Computed values

Crystal  Symmetry  Functional  Result
tetragonal Ir2Ni4In2BC  I4/mmm, #139  PBEsol  volume of the unit cell 247.3 Å³; number of formula units Z 2
rhombohedral titanium tin sulfide (TiSn15S32)  R-3m, #166  r²SCANh  unit cell volume (hexagonal axes, Z = 3) 3358 Å³
Na3SbS3  R3m  r²SCAN+rVV10  cell volume V (hexagonal axes) 543.1 Å³; number of formula units Z 3; volume per atom 25.86 Å³
monoclinic RuOs3P2O10  C2/m, #12  r²SCAN  conventional cell volume 372.5 Å³; number of formula units Z 2
PtPdGe2  Pmn21  r²SCAN  volume of the unit cell 130.3 Å³; number of atoms in the cell 8
hexagonal bismuth telluride (BiTe)  P6_3/mmc, #194  r²SCAN  unit cell volume (4 atoms) 165.5 Å³
B2 LiMg  Pm-3m, #221  PBE  conventional cell volume 40.42 Å³; number of atoms in the cell 2; volume per atom 20.21 Å³
tetragonal RbCrF3 perovskite  -  r²SCAN+rVV10  cell volume V (20 atoms) 298.2 Å³; volume per atom 14.91 Å³
orthorhombic strontium nickel copper phosphide (Sr2NiCuP2)  Amm2, #38  SevenNet-0 (machine-learned potential)  unit cell volume (Z = 2) 246.5 Å³; volume per atom 20.54 Å³
Y7Cu2P3S5  P3m1  r²SCAN  unit cell volume 344.1 Å³; number of atoms in the cell 17
hexagonal intermetallic Lu5NiPb3  P6_3/mcm, #193  r²SCAN  unit cell volume 449.8 Å³; number of formula units Z 2
cubic cadmium uranium fluoride (CdUF6)  Fm-3m, #225  r²SCAN+rVV10  unit-cell volume 677.8 Å³; number of formula units Z 4; volume per atom 21.18 Å³
tetragonal potassium scandium niobium oxide (KScNb2O6)  P4/mmm, #123  PBE  volume of the conventional unit cell 128.2 Å³; number of formula units Z 1
cubic scandium osmium antimonide (ScOs2Sb)  Fm-3m, #225  r²SCAN+rVV10  unit cell volume 257.1 Å³; number of formula units Z 4
rhombohedral intermetallic Y3PdPt8  R3m, #160  r²SCAN  cell volume (hexagonal axes) 653.0 Å³; number of atoms in the cell 36
monoclinic ruthenium telluride (Ru3Te5)  P2_1/c, #14  r²SCAN+rVV10  volume of the conventional unit cell 713.0 Å³; number of formula units Z 4; volume per atom 22.28 Å³